Calculated properties

Within PET-MAD-S 1.6 (machine-learned potential), C54 TiGe2 (space group Fddd, No. 70) is found to have a unit cell volume (24 atoms) of 382.3 Å³ and a volume per atom of 15.93 Å³.
Within PBE, TiNb4C2N3 (space group R-3m, No. 166) is found to have a unit cell volume (hexagonal axes, Z = 3) of 323.3 Å³.
Within PBEsol, CsICl6 (space group R-3m, No. 166) is found to have a unit cell volume (hexagonal axes, Z = 3) of 768.6 Å³ and a volume per atom of 32.03 Å³.
Within r2SCAN, Ti2SnO6 (space group P-31m) is found to have a unit cell volume (9 atoms) of 96.75 Å³ and a volume per atom of 10.75 Å³.
Al4Zr2C5 (space group R-3m) was studied in PBEsol, where its unit cell volume (hexagonal axes) equals 392.7 Å³ and its number of formula units Z equals 3.
Within PET-OMat-S (machine-learned potential), PrZnSbO (space group P4/nmm, No. 129) is found to have a unit cell volume of 170.7 Å³ and a number of formula units Z of 2.
Within r2SCAN, SrTiPd2Bi2 (space group I-42d, No. 122) is found to have a unit cell volume of 582.7 Å³ and a number of formula units Z of 4.
Within PBEsol, Y5PdIn4 (space group P4/mmm, No. 123) is found to have a unit cell volume of 245.7 Å³, a number of atoms in the cell of 10 and a volume per atom of 24.57 Å³.